PtCeSi (I4_1md, tetragonal)
functional: DFT-r2SCAN
Pt–Si nearest-neighbor distance: 2.42 angstrom
Ce–Pt nearest-neighbor distance: 3.17 angstrom

Fe3SrTl2F12 (C2/m, monoclinic)
functional: r2SCAN+U
Fe–F nearest-neighbor distance: 1.91 angstrom
Tl–F nearest-neighbor distance: 2.53 angstrom
Sr–F nearest-neighbor distance: 2.54 angstrom

C7H6ClN5 (P21/c)
functional: r2SCAN+rVV10
H–N nearest-neighbor distance: 1.02 angstrom
C–H nearest-neighbor distance: 1.08 angstrom
shortest N–N bond length: 1.28 angstrom
C–N nearest-neighbor distance: 1.33 angstrom
shortest C–C bond length: 1.38 angstrom
C–Cl nearest-neighbor distance: 1.72 angstrom

ULi2Rb2S4 (C2/m, monoclinic)
functional: r2SCAN+rVV10
Li–S nearest-neighbor distance: 2.42 angstrom
U–S nearest-neighbor distance: 2.70 angstrom
Rb–S nearest-neighbor distance: 3.39 angstrom

Fe2RbBr8 (C2/m, monoclinic)
functional: r2SCAN+U+rVV10
Fe–Br nearest-neighbor distance: 2.32 angstrom
Rb–Br nearest-neighbor distance: 3.49 angstrom

Ga8Pd3Y3 (C2/m, monoclinic)
functional: DFT-r2SCAN
Pd–Ga nearest-neighbor distance: 2.52 angstrom
shortest Ga–Ga bond length: 2.61 angstrom
Y–Ga nearest-neighbor distance: 3.01 angstrom
Y–Pd nearest-neighbor distance: 3.12 angstrom

CrFeRbS3 (P2_1/m, monoclinic)
functional: DFT-r2SCAN
Fe–S nearest-neighbor distance: 2.25 angstrom
Cr–S nearest-neighbor distance: 2.37 angstrom
Rb–S nearest-neighbor distance: 3.27 angstrom

strontium dicarbide-II (C2/c, monoclinic)
functional: DFT-r2SCAN
shortest C–C bond length: 1.25 angstrom
Sr–C nearest-neighbor distance: 2.76 angstrom

In2Ba5As6 (Pbam, orthorhombic)
functional: r2SCAN+rVV10
shortest As–As bond length: 2.50 angstrom
In–As nearest-neighbor distance: 2.67 angstrom
Ba–As nearest-neighbor distance: 3.30 angstrom

Mo4Nb5 (I4/mmm, tetragonal)
functional: DFT-r2SCAN
shortest Mo–Mo bond length: 2.76 angstrom
Nb–Mo nearest-neighbor distance: 2.76 angstrom

RbFeS2O8 (P-3, trigonal)
functional: r2SCAN+U
S–O nearest-neighbor distance: 1.45 angstrom
Fe–O nearest-neighbor distance: 2.00 angstrom
Rb–O nearest-neighbor distance: 2.99 angstrom

AuPbAg2Br8 (P2/m, monoclinic)
functional: r2SCAN+rVV10
Au–Br nearest-neighbor distance: 2.51 angstrom
Ag–Br nearest-neighbor distance: 2.65 angstrom
Pb–Br nearest-neighbor distance: 2.98 angstrom

AuCu2Mg3Y3 (P-62m, hexagonal)
functional: DFT-r2SCAN
Mg–Au nearest-neighbor distance: 2.75 angstrom
Mg–Cu nearest-neighbor distance: 2.86 angstrom
Y–Cu nearest-neighbor distance: 3.03 angstrom

Ga2Mg3Y (Immm, orthorhombic)
functional: DFT-r2SCAN
shortest Ga–Ga bond length: 2.47 angstrom
Mg–Ga nearest-neighbor distance: 2.71 angstrom
Y–Ga nearest-neighbor distance: 3.10 angstrom

InMoIr2 (P4/mmm, tetragonal)
functional: DFT-r2SCAN
Ir–Mo nearest-neighbor distance: 2.71 angstrom
shortest In–In bond length: 2.87 angstrom

β-copper(II) pyroarsenate
functional: DFT-r2SCAN
As–O nearest-neighbor distance: 1.70 angstrom
Cu–O nearest-neighbor distance: 1.95 angstrom